Compound  Theory  Remark  Result
I4/mcm Ni2B (110)/Cmcm Fe3Al2Si4 (010)  r²SCAN+rVV10  -  work of separation 4.30 J/m^2; smallest cross-interface atomic separation 2.18 angstrom; junction contact potential 0.88 eV
P63/mmc Zr (0001)/P-6m2 WC (11-20)  r²SCAN+rVV10  -  work of separation 4.96 J/m^2; smallest cross-interface atomic separation 2.12 angstrom; junction contact potential -0.47 eV
P-3m1 Ni2In3(01-11) on F-43m BeSe(110)  r²SCAN+rVV10  this method failed a lab check: work of separation  work of separation 0.425 J/m^2
I4/mmm Ca2ZnN2 (001)/Fd-3m Si (100), lattice match 2  r²SCAN+rVV10  -  work of separation 0.764 J/m^2; smallest cross-interface atomic separation 3.09 angstrom; interfacial dipole energy -3.40 eV
Cmc21 Ag2GeS3 (100)/Pa-3 MgTe2 (110)  r²SCAN+rVV10  -  work of separation 0.34 J/m^2; smallest cross-interface atomic separation 2.69 angstrom; interfacial dipole energy 0.07 eV
Fd-3m Si (110)/Pm-3m Ca3BiN (110)  r²SCAN+rVV10  -  work of separation 1.17 J/m^2; smallest cross-interface atomic separation 2.79 angstrom; interfacial dipole energy 2.96 eV
P213 CoSi(111) on P42/mnm Ti2N(210)  r²SCAN+rVV10  -  work of separation 4.29 J/m^2; smallest cross-interface atomic separation 1.93 angstrom; junction contact potential 0.847 eV
R-3c AlF3 (10-14)/Fm-3m GeTe (110)  r²SCAN+rVV10  -  work of separation 0.345 J/m^2; smallest cross-interface atomic separation 2.54 angstrom; interfacial dipole energy 1.57 eV
Fm-3m LuS (100)/Pmc21 AlGaN2 (010) [wurtzite (10-10)], lattice match 4  r²SCAN+rVV10  this method failed a lab check: work of separation  work of separation 1.85 J/m^2
P63/mmc Dy (0001)/R-3m Bi2Se3 (0001)  r²SCAN+rVV10  this method failed a lab check: work of separation  work of separation 2.29 J/m^2
P-62m CaAgAs(0001) on R-3m BaNiF6(11-20)  r²SCAN+rVV10  -  work of separation 2.20 J/m^2; smallest cross-interface atomic separation 2.08 angstrom; interfacial dipole energy -4.39 eV
Pm-3m NbIr3 (111)/P63/mmc WSe2 (0001)  r²SCAN+rVV10  this method failed a lab check: work of separation  work of separation 1.31 J/m^2
W (110) coating on MoN (10−10)  r²SCAN+rVV10  -  work of separation 4.14 J/m^2; adhesion work (no more than twice the surface energy of the metal) 4.14 J/m^2; angle of contact 86.6 degrees; film–substrate separation 1.58 angstrom
P63/mmc WS2(0001) on F-43m SiC(111)B  r²SCAN+rVV10  -  work of separation 0.628 J/m^2; smallest cross-interface atomic separation 2.30 angstrom; interfacial dipole energy -0.433 eV
P-3m1 BaMg2Bi2 (10-11)/Pmn21 Cu2ZnSiS4 (010)  r²SCAN+rVV10  -  work of separation 0.51 J/m^2; smallest cross-interface atomic separation 2.63 angstrom; interfacial dipole energy -0.42 eV
P213 CoSi(110) on Pm-3m PrCd(110)  r²SCAN+rVV10  -  work of separation 2.63 J/m^2; smallest cross-interface atomic separation 2.64 angstrom; junction contact potential 1.61 eV
P-4m2 AlInP2(100) [zincblende (110)] on I-42d CuInS2(110)  r²SCAN+rVV10  -  work of separation 1.79 J/m^2; min. cross-interface atomic distance 2.24 angstrom; dipole at the interface 0.11 eV
I4/mmm MoSi2 (001)/Pnma LaBO3 (101)  r²SCAN+rVV10  this method failed a lab check: work of separation  work of separation 0.79 J/m^2
P4/nmm ZrSiSe(001) on Pnma Ca2Si(100)  r²SCAN+rVV10  this method failed a lab check: work of separation  work of separation 0.83 J/m^2
W (110) coating on VN (001)  r²SCAN+rVV10  -  work of separation 3.08 J/m^2; adhesion work (no more than twice the surface energy of the metal) 3.08 J/m^2; angle of contact 102 degrees; film–substrate separation 1.92 angstrom
Pnma LaScO3 (001)/Immm CsS (011)  r²SCAN+rVV10  -  work of separation 0.494 J/m^2; smallest cross-interface atomic separation 2.82 angstrom; interfacial dipole energy 1.65 eV
P6322 SrTa4O11 (10-12)/Pnma LaYO3 (001)  r²SCAN+rVV10  -  work of separation 2.13 J/m^2; smallest cross-interface atomic separation 1.85 angstrom; interfacial dipole energy 1.35 eV
P-3m1 Sb2Te (0001)/Cmcm YGe (001)  r²SCAN+rVV10  -  work of separation 0.977 J/m^2; smallest cross-interface atomic separation 2.62 angstrom; junction contact potential 0.905 eV
Fm-3m Rh (111)/Pbcn Mo2C (010)  r²SCAN+rVV10  -  work of separation 5.17 J/m^2; smallest cross-interface atomic separation 2.04 angstrom; junction contact potential 0.83 eV